Simulation summary

K2LiGaF6 in Fm-3m, K on Li's site, in the growth that favours it most by r2SCAN with HSE06 band edges (remark: further charges may be stable) → formation energy with Fermi level at valence band top (charge +1) -0.10 eV, formation energy with Fermi level at valence band top (charge 0) 2.05 eV